Computed values

| compound | symmetry | theory | result |
|---|---|---|---|
| Rb3LiI4 | Pm-3m, no. 221 | DFT-PBEsol | incompressibility 12 GPa |
| K2ZnMn2O7 | P-421m, no. 113 | r²SCAN+U | highest magnetic moment on any atom 1.45 μB; magnetization 0.00 T; FM stabilisation energy against the most favourable competing order -5 meV per magnetic atom |